Computed values

Boltzmann equation in r²SCAN gives Ag1 Au2 Ge2 P6 Si3 [No. 121] (temperature: 300) a ⟨Γ/ω⟩ (phonon BTE, r2SCAN, 300 K) of 8.27 %.